Simulation summary

CaCdPb [P63mc]
functional: DFT (PBE)
cell volume V (6 atoms): 172.3 Å³

Al2C [P-3m1]
functional: PET-MAD-S 1.6 (machine-learned potential)
unit cell volume: 36.21 Å³
number of formula units Z: 1

ordered Mg0.75Cd0.25O [P-6m2]
functional: BEEF-vdW
unit cell volume (8 atoms): 103.7 Å³

ordered Hf0.25Zr0.75S2 [P-4m2]
functional: GFN1-xTB (tight binding)
volume of the conventional unit cell: 252.5 Å³
number of atoms in the cell: 12